DFT results

r2SCAN gives LiMn₃O₄ (Cmmm) a volumetric mass density of 4.92 g/cm^3, an E_hull (compound itself excluded from the hull) of 29 meV atom⁻¹, a cohesive energy (E_coh) of 4.84 eV/atom and a density of states at the Fermi energy of 0.17 per eV per atom.